1. trigonal Mg2Ga2Te2S3 (No. 164): r2SCAN+rVV10 electron effective mass in the ab plane 0.27 mₑ, electron mass parallel to the c-axis 0.50 mₑ
2. tetragonal Li6OsN4 (No. 137): DFT (r2SCAN) electron effective mass in the ab plane 2.7 mₑ, electron mass parallel to the c-axis 27 mₑ
3. orthorhombic KNa2AlP2 (No. 72): r2SCAN+rVV10 electron mass parallel to the c-axis 0.24 mₑ, effective mass of electrons along the crystallographic a axis 0.25 mₑ, m_e* along b 0.52 mₑ
4. trigonal BaScReO6 (No. 149): DFT (r2SCAN) electron effective mass in the ab plane 2.5 mₑ, electron mass parallel to the c-axis 1.6 mₑ
5. trigonal ordered Cs1.5Na1.5Bi (No. 156): r2SCAN+rVV10 electron effective mass in the ab plane 0.11 mₑ, electron mass parallel to the c-axis 0.18 mₑ
6. tetragonal MnAl2Te4 (No. 111): r2SCAN+rVV10 electron effective mass in the ab plane 0.88 mₑ, electron mass parallel to the c-axis 0.46 mₑ
7. Sc3SnS6 (R-3): DFT (r2SCAN) electron effective mass in the ab plane 0.95 mₑ, electron mass parallel to the c-axis 0.58 mₑ
8. Fe2V2O7 (C2/m): r2SCAN+U effective electron mass at 8° to the [10−1] direction 2.5 mₑ, m_e* along b 6.6 mₑ, effective electron mass at 7° to the [101] direction 7.3 mₑ
9. K3Tm2BiSe6 (C2/m): r2SCAN+rVV10 m_e* (15° from c*) 0.61 mₑ, m_e* along b 0.80 mₑ, effective mass of electrons at an angle of 15° to the crystallographic a axis 0.97 mₑ
10. tetragonal RbTl2I3 (No. 139): r2SCAN+rVV10 electron effective mass in the ab plane 0.30 mₑ, electron mass parallel to the c-axis 1.7 mₑ
11. triclinic C14H13N2O6V (No. 2): r2SCAN+rVV10 effective electron mass at 25° to the [101] direction 22 mₑ, effective electron mass at 11° to the [10−1] direction 29 mₑ
12. monoclinic BaMn2(PO4)2 (No. 5): r2SCAN+U effective mass of electrons along the crystallographic a axis 0.54 mₑ, m_e* along b 0.56 mₑ, electron mass parallel to the c-axis 0.79 mₑ
13. Ca3MnI8 (R-3m): r2SCAN+U+rVV10 electron effective mass in the ab plane 0.47 mₑ, electron mass parallel to the c-axis 2.2 mₑ
14. rhombohedral Pr3SiN3Se2 (No. 148): DFT (r2SCAN) electron effective mass in the ab plane 2.2 mₑ, electron mass parallel to the c-axis 4.0 mₑ
15. triclinic C26H20N2O8 (No. 2): r2SCAN+rVV10 effective mass of electrons along the crystallographic a axis 1.1 mₑ, effective mass of electrons at an angle of 7° to the crystallographic b axis 10 mₑ
16. triclinic C14H11ClO2 (No. 2): r2SCAN+rVV10 conduction-band effective mass along the [10−1] axis 2.8 mₑ
17. monoclinic Sm2TmIn3Se6 (No. 12): r2SCAN+rVV10 effective mass of electrons along the crystallographic a axis 0.47 mₑ, m_e* along b 0.54 mₑ, effective electron mass along c* 5.2 mₑ
18. Tl2Te3 (C2/c): r2SCAN+rVV10 effective electron mass at 17° to the [101] direction 0.12 mₑ, m_e* along b 0.26 mₑ, effective electron mass at 12° to the [10−1] direction 0.78 mₑ
19. triclinic C10H12N4O2SZn (No. 2): r2SCAN+rVV10 effective electron mass at 15° to the [1−10] direction 3.0 mₑ, effective electron mass at 15° to the [111] direction 11 mₑ, effective electron mass at 17° to the [10−1] direction 19 mₑ
20. monoclinic AgPdCl6 (No. 15): r2SCAN+rVV10 m_e* along b 3.8 mₑ, effective electron mass at 9° to the [101] direction 19 mₑ
21. orthorhombic Rb2LiVSe4 (No. 70): r2SCAN+rVV10 effective mass of electrons along the crystallographic a axis 1.1 mₑ, electron mass parallel to the c-axis 2.3 mₑ, m_e* along b 3.9 mₑ